Calculated properties

LaHBr2 (P63/mmc) (at 300 K) was studied in r2SCAN+rVV10, where its median speed (heat carriers along the best direction) equals 1.9 km/s and its median lifetime (heat carriers along the best direction) equals 16 ps.
Within DFT-r2SCAN, Li5AlS4 (P2_1/m, No. 11) is found to have a gap slope with pressure of -35.1 meV/GPa, a theoretical gap slope with log volume of 1.28 eV, a theoretical least direct gap slope with log volume of -0.52 eV and a hydrostatic bulk modulus of 36.3 GPa.
Hg2Zn2STe3 (Pm, No. 6) was studied in DFT-PBEsol, where its theoretical band gap equals 0.00 eV.
Within r2SCAN+rVV10 with HSE06 band edges, N on Se's site in Zn2TeSe (Cm) (site 2a at 0.18 0 0.05, in the growth that favours it most) is found to have a formation energy with Fermi level in mid gap of 1.33 eV.
Within HSE06 + spin-orbit coupling, MgBeSi2As4 (I-4, No. 82) is found to have a undoped conductivity over relaxation time (900 K) of 0.00019 ×10¹⁸ per Ω m s.
Within r2SCAN+rVV10, Ag2Al2TeSe3 (20-1) (C2, No. 5) (outermost layer Se, subsurface Al and, on the other side, outermost layer Ag, subsurface Se) is found to have a mean surface energy of 0.49 J/m² and a mean tensile surface stress averaged over directions of 0.0 N/m.
Fr2NiBr5 (I4mm, No. 107) was studied in r2SCAN+U+rVV10, where its sizes of spin moments (with spin-orbit coupling, Ni) equals 1.27 μB and its net spin moment (with spin-orbit coupling) equals 1.01 μB per formula unit.
Within DFT-r2SCAN, USbAs (P4/nmm, No. 129) is found to have a unscreened plasma energy of free electrons of 2.40 eV, a lowest plasmon of 16.77 eV, a sunlight absorbed by an opaque piece of 44 %, a daylight through a 10 nm film of 25 % and a mean interband ε2 from 800 to 2500 nm of 35.